DFT results

With r2SCAN meta-GGA, we obtain for Sn7GeO16 (Immm) a formation energy of -1.84 eV per atom.
Calculations on Ca3Pt4In7 (C2/m) with r2SCAN meta-GGA yield a formation energy of -0.75 eV per atom.